First-principles data

r2SCAN+rVV10 with HSE06 band edges run on stannite Cu2CdSiTe4 in I-42m, Cd on Cu's site finished: (+/0) level relative to the valence band maximum = 1.27 eV, donor ionization energy (+/0) = 0.02 eV
DD-RSH-CAM run on InSiSe3 in P-31m, interstitial H finished: (+/-) level relative to the valence band maximum = 1.64 eV, (+/-) level's depth below the conduction band minimum = 0.27 eV
DFT-PBEsol run on Au5 Ta1 in C2/m, no. 12 finished: density of states N(E) averaged over approximately E_F ± 0.2 eV = 0.449 states/eV per atom
r2SCAN with HSE06 band edges run on ZnInGaO4 in R3m, Ir on In's site, in the growth that favours it most finished: defect formation enthalpy with the Fermi energy at midgap = 0.27 eV
DFT-r2SCAN run on F7 Rh1 Sr2 in P21/c, no. 14 finished: ε_∞ = 2.55, ionic contribution to the dielectric constant = 6.12, optical refractive index = 1.60, Δn = 0.027, below-bandgap Fresnel reflectance = 0.053, clamped-ion polarisability = 11.3 Å³ per formula unit
DFT-r2SCAN run on TiTaCAs in P63mc finished: optical reflectivity R at 450 nm = 46 %, optical reflectivity R at 550 nm = 47 %, optical reflectivity R at 633 nm = 51 %, optical reflectivity R at 650 nm = 52 %
DFT-r2SCAN run on Y2Ru3 in Cmce finished: average volume of yttrium atoms by Bader partitioning = 15.6 Å3, average volume of ruthenium atoms by Bader partitioning = 22.9 Å3
DFT-r2SCAN run on Sc8AsSe3S4 in R-3m finished: electron occupation of the 3d subshell per scandium atom = 2.0, occupied Sc 3d band centre relative to E_F = -3.40 eV, electron occupation of the 4s subshell per arsenic atom = 1.6, occupied As 4s band centre relative to E_F = -11.74 eV, electron occupation of the 4p subshell per arsenic atom = 4.1, occupied As 4p band centre relative to E_F = -3.44 eV
HSE06 + SOC run on GaAs/Cd0.4375Zn0.5625S interface grown on Ge(110) finished: valence band discontinuity ΔE_v (positive if higher in GaAs) = 1.49 eV, calculated energy gap of GaAs = 1.31 eV, calculated energy gap of Cd0.4375Zn0.5625S = 2.56 eV
r2SCAN+rVV10 run on Cl6 Eu1 Fr2 Na1 in Fm-3m, no. 225 finished: energy above the convex hull = 0.0 meV per atom, volumetric mass density = 4.42 g/cm³, DFT+SOC formation energy = -2.364 eV atom⁻¹
DFT-HSE06 run on C5H8NO8PSr2 in P-1, no. 2 finished: calculated lowest direct bandgap = 5.89 eV, calculated energy gap including spin-orbit interaction = 5.86 eV
DFT-r2SCAN run on CuO in P42/mmc finished: frequency of the lowest Γ-point optical mode (negative values denote imaginary frequencies) = 177.4 cm^-1, ab-plane electron-phonon resistivity at 300 K = 47.90 micro-ohm cm, phonon-limited electrical resistivity ρ_c at 300 K = 24.03 micro-ohm cm, electron-phonon mass enhancement parameter λ = 0.465, 300 K electron mean free path = 3.499 nm
DFT-r2SCAN run on Ga5 Mg3 in Cmcm, no. 63 finished: interband ε_2 at 0.5 eV = 38, interband ε_2 at 0.75 eV = 33, interband ε_2 at 1 eV = 37, interband ε_2 at 1.25 eV = 37, interband ε_2 at 1.5 eV = 40, interband ε_2 at 2 eV = 52
WC run on Zn3Si3WO12 in R3, Ga substituting for Si, 1 in 6 finished: net spin magnetisation per cell = 1 Bohr magnetons, maximum local spin moment = 0.343 Bohr magnetons
PET-OMat-S+D3(BJ) (machine-learned potential) run on ordered CaSe0.8Te0.2 in Immm, no. 71 finished: frequency of the lowest Γ-point optical mode (negative values denote imaginary frequencies) = 65.94 cm^-1
r2SCAN + SOC run on chalcopyrite magnesium silicon phosphide finished: undoped electrical conductivity over relaxation time along the a axis at 900 K = 0.00025 ×10¹⁸ per Ω m s, undoped conductivity σ along lattice vector c divided by scattering time τ at 900 K = 0.00024 ×10¹⁸ per Ω m s
vdW-DF3-opt1 run on Ag1 Ru1 Sc1 Zr1(110) slab in P4mm, no. 99, 9.0 Å film (remark: doubtful: it includes the strain energy of another functional's geometry) finished: surface energy σ = 1.62 J m⁻²
r2SCAN+rVV10 run on TaB2(10-12)/CdGeAs2(101) finished: shortest interatomic distance across the interface = 2.33 Å, interface dipole potential = -0.45 eV
r2SCAN+rVV10 with HSE06 band edges run on ordered AgAlTe1.5Se0.5 in C2, no. 5, Se vacancy (V_Se), in the growth that favours it most finished: defect formation enthalpy with the Fermi energy at midgap = 1.88 eV
DFT-PBEsol run on Br2 Cl4 Cs1 Li1 Sn1 in C2, no. 5 finished: S-wave velocity of the polycrystalline material = 1.181 km s⁻¹, Debye temperature from elastic wave velocities = 123.2 K
DFT-r2SCAN run on Pt3 Rh1 Si4 in Pm, no. 6 finished: interband ε_2 at 0.5 eV = 13, interband ε_2 at 0.75 eV = 5.4, interband ε_2 at 1 eV = 4.6, interband ε_2 at 1.25 eV = 5.9, interband ε_2 at 1.5 eV = 8.7, interband ε_2 at 2 eV = 13
r2SCAN + SOC run on As1 Pd1 Sm1 in P63mc, no. 186, n-type carriers (remark: The undoped crystal's own electrons and holes change the coefficient by 10 μV/K or more up to 10²¹ per cm³ at 300 K, up to 10²¹ at 600 K and up to 10²¹ at 900 K, and the second set's often at heavier doping and lower temperature too. Those values hang on the overlap, and on giving electrons and holes the same relaxation time. r2SCAN can close a real gap. In the DFT code and without spin-orbit coupling, HSE06 gives these bands no gap) finished: (PF/τ)_max (300 K) = 7.9 ×10¹⁰ W/(m K² s), (PF/τ)_max (600 K) = 19 ×10¹⁰ W/(m K² s), (PF/τ)_max (900 K) = 18 ×10¹⁰ W/(m K² s)
DFT-r2SCAN run on CaBi3Ge3As5O24 in P3 finished: formation energy from the elements = -1.63 eV atom⁻¹
r2SCAN+rVV10 run on C20H22F4I2N4O2 in P-1, no. 2 finished: H–N nearest-neighbor distance = 1.02 Å, C–H nearest-neighbor distance = 1.08 Å, C–O nearest-neighbor distance = 1.24 Å, C–N nearest-neighbor distance = 1.33 Å, C–F nearest-neighbor distance = 1.34 Å, first-neighbor distance r(C–C) = 1.38 Å